| formula | space group | functional | remark | result |
|---|---|---|---|---|
| MgFe(CO3)2 | P-1 | HSE06 | - | max abs(m) in Fe atomic spheres 3.52 μ_B |
| Ag3AlF8 | P1 | HSE06 | - | max abs(m) in Ag atomic spheres 0.62 μ_B; max abs(m) in F atomic spheres 0.21 μ_B |
| Na3VF6 | P21/c | HSE06 | - | max abs(m) in V atomic spheres 1.54 μ_B |
| Rb$_2$NaO$_8$ | C2/m, monoclinic | HSE06 | - | max abs(m) in O atomic spheres 0.46 μ_B |
| RhMgTeO$_6$ | P$\bar{3}$1c, trigonal | HSE06 | - | max abs(m) in Rh atomic spheres 0.58 μ_B |
| CeNiPdP2 | P4/nmm | HSE06 | - | max abs(m) in Ce atomic spheres 0.96 μ_B; max abs(m) in Ni atomic spheres 0.14 μ_B |
| ZnRbCsF$_5$ | Pmmm, orthorhombic | HSE06 | - | max abs(m) in Zn atomic spheres 0.31 μ_B; max abs(m) in F atomic spheres 0.18 μ_B |
| U$_2$Tm$_3$O$_{10}$ | C2/m, monoclinic | HSE06 | 4f moments left out | max abs(m) in U atomic spheres 0.82 μ_B |
| VSn$_2$Cl$_6$ | P2$_1$/c, monoclinic | HSE06 | - | max abs(m) in V atomic spheres 2.47 μ_B |
| Ni$_3$OF$_5$ | P1, triclinic | HSE06 | - | max abs(m) in Ni atomic spheres 1.84 μ_B; max abs(m) in O atomic spheres 0.83 μ_B |
| RaCuP2O7 | P-1 | HSE06 | - | max abs(m) in Cu atomic spheres 0.79 μ_B |
| BaDy2CoO5 | Immm | HSE06 | 4f moments left out | max abs(m) in Co atomic spheres 2.47 μ_B |